r2SCAN+rVV10 with HSE06 band edges predicts that orthorhombic GdAlO3 (100)/t-HfO2 (100) (remark: 4f levels left out) has a band offset VBM(film) − VBM(substrate) of -1.14 eV and a band offset CBM(film) − CBM(substrate) of -0.612 eV. r2SCAN+rVV10 with HSE06 band edges gives trigonal B2O3 (01-11)/tetragonal Bi2O2Te (112) a band offset VBM(film) − VBM(substrate) of -5.06 eV. r2SCAN+rVV10 with HSE06 band edges gives P3121 Te(10-10) on P42/mnm FeGa3(101) a band offset VBM(film) − VBM(substrate) of 0.37 eV and a band offset CBM(film) − CBM(substrate) of -0.14 eV. r2SCAN+rVV10 with dielectric-dependent hybrid r2SCAN band edges predicts that I-42d CdSnP2(100) on I-42d MgGeP2(001) (remark: not checked against measurements) has a band offset VBM(film) − VBM(substrate) of 0.35 eV and a band offset CBM(film) − CBM(substrate) of -0.63 eV. r2SCAN+rVV10 with HSE06 band edges predicts that Fm-3m RbF(100) on R-3m RbNdS2(10-11) (remark: 4f levels left out) has a band offset VBM(film) − VBM(substrate) of -2.35 eV and a band offset CBM(film) − CBM(substrate) of 2.31 eV. r2SCAN+rVV10 with HSE06 band edges gives I41/amd YVO4(100) on Fm-3m HfO2(111) a band offset VBM(film) − VBM(substrate) of -0.49 eV and a band offset CBM(film) − CBM(substrate) of -1.47 eV. r2SCAN+rVV10 with HSE06 band edges gives Pca21 HfO2(110) on R-3m KHoS2(10-14) (remark: 4f levels left out) a band offset VBM(film) − VBM(substrate) of -2.12 eV and a band offset CBM(film) − CBM(substrate) of 0.74 eV. r2SCAN+rVV10 with HSE06 band edges predicts that B3 AlSb (111)B/hexagonal MgTe (10-10) has a band offset VBM(film) − VBM(substrate) of 1.44 eV and a band offset CBM(film) − CBM(substrate) of -0.114 eV. r2SCAN+rVV10 with HSE06 band edges predicts that rhombohedral Al6Ge5 (10-11)/columbite-type MgNb2O6 (100) has a band offset VBM(film) − VBM(substrate) of 4.19 eV and a band offset CBM(film) − CBM(substrate) of -0.19 eV. r2SCAN+rVV10 with HSE06 band edges gives R-3m KDyS2(0001) on Fd-3m Si(110), fit 2 (remark: 4f levels left out) a band offset VBM(film) − VBM(substrate) of 0.136 eV and a band offset CBM(film) − CBM(substrate) of 2.18 eV. r2SCAN+rVV10 with HSE06 band edges gives half-Heusler NdPdBi (110)/trigonal SiO2 (01-11) (remark: 4f levels left out) a band offset VBM(film) − VBM(substrate) of 4.83 eV and a band offset CBM(film) − CBM(substrate) of -2.82 eV. r2SCAN+rVV10 with HSE06 band edges gives P-3m1 HfS2(0001) on C2/m AlNbO4(001) a band offset VBM(film) − VBM(substrate) of 1.40 eV and a band offset CBM(film) − CBM(substrate) of -1.86 eV. r2SCAN+rVV10 with HSE06 band edges gives defect chalcopyrite ZnAl2Te4 (100)/cubic BaSnO3 (100) a band offset VBM(film) − VBM(substrate) of 0.131 eV and a band offset CBM(film) − CBM(substrate) of -0.257 eV. r2SCAN+rVV10 with HSE06 band edges predicts that Pnma SrSnO3(001) on F-43m CdTe(110) has a band offset VBM(film) − VBM(substrate) of -2.51 eV and a band offset CBM(film) − CBM(substrate) of -0.22 eV. r2SCAN+rVV10 with HSE06 band edges gives P-3m1 AgScSe2(10-10) on Fm-3m CaF2(111) a band offset VBM(film) − VBM(substrate) of 5.31 eV and a band offset CBM(film) − CBM(substrate) of -2.83 eV. r2SCAN+rVV10 with HSE06 band edges gives cubic Y2O3 (110)/cubic HfO2 (110) a band offset VBM(film) − VBM(substrate) of -0.74 eV and a band offset CBM(film) − CBM(substrate) of -0.49 eV. r2SCAN+rVV10 with HSE06 band edges gives cubic antiperovskite Ca3PN (110)/cubic CdS (110) a band offset VBM(film) − VBM(substrate) of 1.59 eV and a band offset CBM(film) − CBM(substrate) of 1.10 eV. r2SCAN+rVV10 gives tetragonal AlInAs2 (112) [zincblende (110)]/cubic CdSe (110), lattice match 2 (remark: not checked against measurements) a band offset VBM(film) − VBM(substrate) of 0.55 eV and a band offset CBM(film) − CBM(substrate) of 0.76 eV. r2SCAN+rVV10 with HSE06 band edges predicts that F-43m CdSe(100) on Pnnm RuAs2(101) has a band offset VBM(film) − VBM(substrate) of -0.69 eV and a band offset CBM(film) − CBM(substrate) of -0.29 eV. r2SCAN+rVV10 with HSE06 band edges gives cubic TlBr (100)/TiO2 (100) (P42/mnm) a band offset VBM(film) − VBM(substrate) of 2.96 eV and a band offset CBM(film) − CBM(substrate) of 1.43 eV. r2SCAN+rVV10 with HSE06 band edges gives monoclinic La2Si2O7 (011)/cubic Si (110) a band offset VBM(film) − VBM(substrate) of -2.55 eV and a band offset CBM(film) − CBM(substrate) of 3.28 eV. r2SCAN+rVV10 with HSE06 band edges predicts that tetragonal PrOBr (001)/cubic SiC2N4 (100) (remark: 4f levels left out) has a band offset VBM(film) − VBM(substrate) of -0.40 eV and a band offset CBM(film) − CBM(substrate) of -0.58 eV. r2SCAN+rVV10 with HSE06 band edges gives tetragonal AgInSe2 (101)/monoclinic Bi2Se3O10 (100) a band offset VBM(film) − VBM(substrate) of 3.57 eV. r2SCAN+rVV10 with HSE06 band edges gives cubic GaAs (110)/hexagonal InN (11-20) a band offset VBM(film) − VBM(substrate) of 0.73 eV and a band offset CBM(film) − CBM(substrate) of 1.35 eV. When the interface of InN with GaAs is measured, the valence band offset is 0.94 eV (in size, (111) face, InN on GaAs(111), type II, photoemission) and the conduction band offset is 1.66 eV (in size, (111) face, InN on GaAs(111), type II, photoemission).